First-principles data

MgCaO2 (Pmmn) by optB88-vdW => volume of the conventional unit cell (8 atoms) 94.92 Å³
BaSrSO (I-4m2) by LDA => conventional cell volume (Z = 4) 378.5 Å³
La11V4O26 (P-1, #2) by r2SCAN => cell volume V 657.2 Å³, number of formula units Z 1, volume per atom 16.03 Å³
Sc5Ga3 (I4/mcm) by r²SCAN+rVV10 => volume of the unit cell (Z = 4) 659.8 Å³
ZrRu4Ga3 (P4/mmm) by HSE06 => unit-cell volume (Z = 1) 114.4 Å³
LaLi4In (Cmmm, #65) by HSE06 => conventional cell volume 271.1 Å³, number of formula units Z 2
KIr4ZnGaAs2 (P4/mmm, #123) by r2SCAN => cell volume V (Z = 1) 161.8 Å³
MoAg3 (Pmmm) by EAM (force field) (remark: doubtful: it relaxed to a cell whose proportions differ from the given one's by over 8%) => cell volume (Z = 1) 69.08 Å³
NbWS4 (R3m, #160) by rev-vdW-DF2 => cell volume V (hexagonal axes) 330.8 Å³, number of atoms in the cell 18
Zn2ZrTiN4 (Pc, #7) by HSE06 => conventional cell volume 204.3 Å³, number of formula units Z 2
Pd3Cd3Sb2 (Pm, #6) by PET-OMAD-S (machine-learned potential) => cell volume (Z = 1) 153.3 Å³
Sr3CaS4 (P4/mmm, #123) by r²SCAN+rVV10 => unit cell volume 209.6 Å³, number of formula units Z 1, volume per atom 26.20 Å³
Cu2VOF4 (Cmcm, #63) by PBE+U => unit cell volume 432.3 Å³, number of atoms in the cell 32
GaVO4 (Cmcm, #63) by r²SCAN+U => cell volume V 275.0 Å³, number of formula units Z 4
alpha-quartz GeO2 (P3221, #154) by PBE => unit cell volume 129.4 Å³, number of formula units Z 3
Cd5S3Te2 (I-4m2, #119) by PBEsol => cell volume 563.5 Å³, number of formula units Z 2, volume per atom 28.18 Å³